Simulation summary

1. VAl2La3O9 (space group C2/m): r2SCAN+U antiferromagnetic ordering temperature 18 K, mean-field estimate of the ordering temperature 32 K, Curie–Weiss temperature -33 K, spin-wave bandwidth 8.4 meV, maximum spin-wave velocity 5.8 km s⁻¹, minimum magnon velocity v_min 1.1 km s⁻¹
2. AuNb2Hf2 (space group I4/mmm): DFT-r2SCAN color coordinate L* 81, CIE a* -1, yellowness (b*) 3, CIE 1976 a,b chroma 3